First-principles data

At the r²SCAN+rVV10 level, a cubic TaIr₃(100)/cubic magnesium oxide (100) stack shows a shortest nearest-neighbour distance across the interface of 2.27 Å and an interface dipole potential step ΔV of 2.68 eV.